formula; space group; case; functional; result
DyAsO4; I41/amd; holes; r2SCAN + spin-orbit coupling; "thermoelectric power (TEP) at 900 K with doping of 1e+18 per cubic centimetre 876 uV/K; thermoelectric power (TEP) at 900 K with doping of 1e+19 per cubic centimetre 677 uV/K; thermoelectric power (TEP) at 900 K with doping of 1e+20 per cubic centimetre 479 uV/K; thermoelectric power (TEP) at 900 K with doping of 1e+21 per cubic centimetre 281 uV/K"
Mn2As2O7; C2/m; -; r2SCAN+U; bulk modulus B0 112 GPa
monoclinic Tl2Co(SeO4)2·6H2O; P21/c; -; r2SCAN+U; "electric field gradient (EFG) Vzz at thallium nuclei -3.47 ×10²¹ V/m²; Tl quadrupolar asymmetry parameter ηQ 0.86; electric field gradient (EFG) Vzz at cobalt nuclei 10.5 ×10²¹ V/m²; Co quadrupolar asymmetry parameter ηQ 0.32; size of the Co NMR quadrupolar coupling CQ 107 MHz; position of the highest-frequency peak in the cobalt NQR spectrum 22.6 MHz"
cubic Mn4P6ON12; I-43m; -; DFT (r2SCAN); "B/G ratio 2.14; longitudinal elastic wave velocity (vl) 8.42 km s⁻¹; transverse wave speed cT 4.52 km s⁻¹; average sound speed v_avg 5.04 km s⁻¹; Debye temperature θD 661 K; lower limit of lattice thermal conductivity 1.9 W m⁻¹ K⁻¹"